[DFT (r2SCAN)] trigonal thallium zinc tin fluoride (Tl3Zn2SnF9) (P-3m1): electron effective mass in the ab plane = 1.1 mₑ, m_e* along c = 0.90 mₑ